DFT results

According to r2SCAN, InNiDy (#189) (remark: 4f moments left out) has a magnetic moment of 0.00 μB per formula unit. At the PBEsol level, FePd2Cu (Fmmm) (remark: another spin order may be lower) shows a total spin moment per formula unit of 3.77 μB. At the r2SCAN level, Zn2Mo3C (#213) shows a magnetic moment of 0.00 μB per formula unit. According to r2SCAN, TaGaO4 (#12) has a net magnetic moment of 0.00 μB/formula unit. According to r2SCAN, FeTi4Si3 (#140) has a total spin moment of 0.00 μB/formula unit. According to PBE0, FeSO4 (Pnma) (remark: in its own antiferromagnetic order) has a net magnetic moment of 0.00 μB per formula unit. At the LDA level, GaNiPtIr (#129) (remark: another spin order may be lower) shows a total magnetic moment of 0.66 μB/formula unit. According to r2SCAN, BaNaBO3 (#12) has a net magnetic moment of 0.00 μB/formula unit. At the HSEsol level, zircon-type VYbO4 shows a total spin moment per formula unit of 1.00 μB. At the optB86b-vdW level, Al2Te5 (C2/m) shows a total spin moment per formula unit of 0.00 μB. According to r2SCAN, Mn3FeN (Pm-3m) has a net magnetic moment of 0.00 μB/formula unit. According to PBEsol, WTi6O12 (#148) (remark: doubtful: two programs disagree under PBEsol; another spin order may be lower) has a magnetic moment of 5.95 μB per formula unit. At the r2SCAN level, Nb12GaGe2Te (Fm-3) shows a net magnetic moment of 0.00 μB per formula unit. At the optPBE-vdW level, Al2CoMnAg4S8 (#5) (remark: another spin order may be lower) shows a magnetic moment of 6.19 μB/formula unit. At the r2SCAN level, IrKO3 (#201) shows a total magnetic moment of 0.00 μB/formula unit. At the r2SCAN level, AlZnY (#46) shows a net magnetic moment of 0.27 μB per formula unit. At the r2SCAN level, L12 Cu3Au (Pm-3m) shows a total magnetic moment of 0.00 μB/formula unit. According to r2SCAN, ZnBaAsF (#129) has a magnetic moment of 0.00 μB/formula unit. According to r2SCAN, CuRuY (#62) has a total spin moment of 0.00 μB/formula unit. According to r2SCAN+rVV10, AgGa2Te3I (Cm) has a total spin moment of 0.00 μB per formula unit. At the r2SCAN+rVV10 level, alpha-BaZrP2O8 (#12) shows a net magnetic moment of 0.00 μB/formula unit. At the r2SCAN level, GaZn2Ti3 (#123) (remark: the magnetic order is undecided) shows a magnetic moment of 0.00 μB/formula unit. According to PBEsol, CoPtNiCuAl4 (I4mm) (remark: another spin order may be lower) has a net moment of 0.82 μB per formula unit. At the r2SCAN level, Ga3Sc6Au2AgO15 (#8) shows a magnetic moment of 0.00 μB/formula unit.